Calculated properties

Task: estimate the r²SCAN result for ScYSe2 (R3m).
Answer: total spin moment per formula unit 0.00 μB